When Y2ZnO2 (space group #139) is calculated with r²SCAN, the net magnetic moment per formula unit is 0.00 μB.
We ran r²SCAN on Tl3SiTe3 (space group R-3) and found that its magnetic moment per formula unit is 0.00 μB.